Crystal, Space group, Method, Result
C14H12BrNO, P-1, r2SCAN+rVV10, C 2p orbital occupancy per atom 2.8; C 2p-band center vs. VBM (occupied states) -5.52 eV; H 1s orbital occupancy per atom 0.7; H 1s-band center vs. VBM (occupied states) -6.54 eV; O 2p orbital occupancy per atom 4.6; O 2p-band center vs. VBM (occupied states) -4.37 eV
HfTiAg2Ge4, P4mm, r2SCAN, "Hf 5d orbital occupancy per atom 3.2; hafnium 5d band centre (filled states only, Fermi level at zero) -2.50 eV; Ti 3d orbital occupancy per atom 3.0; titanium 3d band centre (filled states only, Fermi level at zero) -1.57 eV; Ag 4d orbital occupancy per atom 9.8; silver 4d band centre (filled states only, Fermi level at zero) -5.18 eV"
Cu3Na4CsF12, Im-3, r2SCAN, "Cs 5p orbital occupancy per atom 5.9; cesium 5p band centre (filled states only, Fermi level at zero) -5.98 eV; Cu 3d orbital occupancy per atom 8.9; copper 3d band centre (filled states only, Fermi level at zero) -2.16 eV; F 2p orbital occupancy per atom 5.7; fluorine 2p band centre (filled states only, Fermi level at zero) -3.24 eV"
AuSO4, Pbca, r2SCAN+rVV10, Au 5d orbital occupancy per atom 9.1; Au 5d-band center vs. VBM (occupied states) -2.63 eV; S 3p orbital occupancy per atom 1.3; S 3p-band center vs. VBM (occupied states) -6.35 eV; O 2p orbital occupancy per atom 4.8; O 2p-band center vs. VBM (occupied states) -3.27 eV
Bi3Mg2Nb3O14, R-3m, r2SCAN, Bi 6s orbital occupancy per atom 1.8; Bi 6s-band center vs. VBM (occupied states) -8.19 eV; Bi 6p orbital occupancy per atom 1.2; Bi 6p-band center vs. VBM (occupied states) -3.78 eV; Nb 4d orbital occupancy per atom 2.5; Nb 4d-band center vs. VBM (occupied states) -4.13 eV
V2Ti3As3, P63/mcm, r2SCAN, "As 4p orbital occupancy per atom 3.8; arsenic 4p band centre (filled states only, Fermi level at zero) -4.83 eV"
ZnCuRbSe2, Cmme, r2SCAN+rVV10, Rb 4p orbital occupancy per atom 6.0; Rb 4p-band center vs. VBM (occupied states) -11.34 eV; Cu 3d orbital occupancy per atom 9.8; Cu 3d-band center vs. VBM (occupied states) -1.51 eV; Zn 3d orbital occupancy per atom 10; Zn 3d-band center vs. VBM (occupied states) -6.82 eV
Yb2SiS4, P21/m, r2SCAN, Yb 5d orbital occupancy per atom 1.5; Yb 4f orbital occupancy per atom 13.9; Yb 4f-band center vs. VBM (occupied states) -0.16 eV; Si 3p orbital occupancy per atom 2.2; S 3p orbital occupancy per atom 4.6; S 3p-band center vs. VBM (occupied states) -4.91 eV
Zr2MgSc, Pmm2, r2SCAN, "Sc 3d orbital occupancy per atom 1.9; scandium 3d band centre (filled states only, Fermi level at zero) -0.97 eV; Zr 4d orbital occupancy per atom 3.3; zirconium 4d band centre (filled states only, Fermi level at zero) -1.17 eV"
Ba4N12Te, R-3, r2SCAN, "Ba 5p orbital occupancy per atom 6.0; barium 5p band centre (filled states only, Fermi level at zero) -14.11 eV; N 2p orbital occupancy per atom 3.3; nitrogen 2p band centre (filled states only, Fermi level at zero) -7.33 eV; Te 5s orbital occupancy per atom 1.9; tellurium 5s band centre (filled states only, Fermi level at zero) -10.68 eV"
SrAlSi5O2N7, P1, r2SCAN, Al 3p orbital occupancy per atom 0.8; Al 3p-band center vs. VBM (occupied states) -4.10 eV; Si 3p orbital occupancy per atom 1.1; Si 3p-band center vs. VBM (occupied states) -5.02 eV; O 2p orbital occupancy per atom 5.2; O 2p-band center vs. VBM (occupied states) -4.33 eV
C7H15NO10Zn, P-1, r2SCAN+rVV10, N 2p orbital occupancy per atom 3.6; N 2p-band center vs. VBM (occupied states) -4.06 eV; H 1s orbital occupancy per atom 0.4; H 1s-band center vs. VBM (occupied states) -6.41 eV; Zn 3d orbital occupancy per atom 10; Zn 3d-band center vs. VBM (occupied states) -3.46 eV
ZnCaGe2, P21/m, r2SCAN, "Zn 3d orbital occupancy per atom 9.9; zinc 3d band centre (filled states only, Fermi level at zero) -7.95 eV; Ge 4s orbital occupancy per atom 1.6; germanium 4s band centre (filled states only, Fermi level at zero) -8.71 eV; Ge 4p orbital occupancy per atom 3.5; germanium 4p band centre (filled states only, Fermi level at zero) -3.17 eV"
Sc5Si2Te2, Cmce, r2SCAN, "Sc 3d orbital occupancy per atom 2.0; scandium 3d band centre (filled states only, Fermi level at zero) -2.10 eV; Si 3p orbital occupancy per atom 3.3; silicon 3p band centre (filled states only, Fermi level at zero) -2.83 eV; Te 5s orbital occupancy per atom 1.7; tellurium 5s band centre (filled states only, Fermi level at zero) -12.72 eV"
ScBiAc2S6, P21/c, r2SCAN+rVV10, Bi 6s orbital occupancy per atom 1.9; Bi 6s-band center vs. VBM (occupied states) -9.57 eV; Bi 6p orbital occupancy per atom 2.1; Sc 3d orbital occupancy per atom 1.6; Ac 6d orbital occupancy per atom 1.7; Ac 5f orbital occupancy per atom 0.5
Pt2MgYGe2, P-3m1, r2SCAN, "Ge 4p orbital occupancy per atom 3.2; germanium 4p band centre (filled states only, Fermi level at zero) -3.67 eV"